With DFT (r2SCAN), we obtain for tetragonal LaRhIn5 [P4/mmm] a density of states at the Fermi level of 0.33 per eV per atom.

Calculations on hexagonal La3SnN [P6_3/mmc] with r2SCAN+rVV10 yield a density of states at the Fermi level of 0.62 per eV per atom.

With DFT (r2SCAN), we obtain for Hf2TiC3 [Pnma] a density of states at the Fermi level of 0.12 per eV per atom.

With DFT (r2SCAN), we obtain for tetragonal Ti4Ni15Cu [P4/mmm] a density of states at the Fermi level of 0.34 per eV per atom.

With DFT (r2SCAN), we obtain for hexagonal Y5Ir19Si12 [P-62m] a density of states at the Fermi level of 0.25 per eV per atom.

Calculations on monoclinic FeNi3Pd4 [C2/m] with DFT (r2SCAN) yield a density of states at the Fermi level of 0.91 per eV per atom.

Calculations on rhombohedral V3Mo3Al2 [R32] with DFT (r2SCAN) yield a density of states at the Fermi level of 0.66 per eV per atom.

Calculations on Y5Rh2Sb [I4/mcm] with DFT (r2SCAN) yield a density of states at the Fermi level of 0.87 per eV per atom.